HSE predicts that MoO9TiV4 (P-3) has a total spin moment of 0.00 μB/formula unit.
PBEsol+SOC predicts that FeInZr2 (P4/mmm) has a total spin moment of 0.63 μB per formula unit.